DFT results

| crystal | space group | system | method | Seebeck coefficient at 900 K (doping 1e+18 per cm³) [μV/K] | Seebeck coefficient at 900 K (doping 1e+19 per cm³) [μV/K] | Seebeck coefficient at 900 K (doping 1e+20 per cm³) [μV/K] |
|---|---|---|---|---|---|---|
| delafossite CuGaO2 | R-3m | electrons | HSE06 with spin–orbit coupling | -542 | -345 | -162 |